Calculated properties

Task: estimate the r2SCAN result for SbAs3 in No. 59.
Answer: mean Bader charge (Sb) 0.43 e and mean Bader charge (As) -0.14 e

Q: What does r2SCAN+rVV10 give for Tl2NpCl4F2 in No. 12?
A: The energy above hull is 30 meV/atom, the cohesive energy is 4.11 eV/atom, the density is 6.08 g/cm³ and the formation energy with spin-orbit coupling is -2.213 eV/atom.

Q: What does r2SCAN give for ScTi2(110) surface in No. 63 (Ti termination above Sc)?
A: The moment within spheres of topmost atoms (Ti) is 1.05 μB.

Task: estimate the HSE06 result for interstitial H in AgBi4F13 in I-4.
Answer: transition level above valence band (+1/-1) 3.64 eV and transition level below conduction band (+1/-1) 2.02 eV